{"formula": "Ca2VO4", "sg": "P21/c", "xc": "r²SCAN+U shifted to the HSE06 gap", "optical absorption edge at 1 μm⁻¹ (direct transitions only) [eV]": 2.89, "theoretical absorption onset relative to the band gap [eV]": 0.08, "optical absorption edge at 10 μm⁻¹ (direct transitions only) [eV]": 5.87, "direct contribution to the absorption coefficient at 589 nm [per μm]": 0.00, "theoretical maximum power conversion efficiency of a 0.5 μm thick solar cell from direct absorption [%]": 3.9}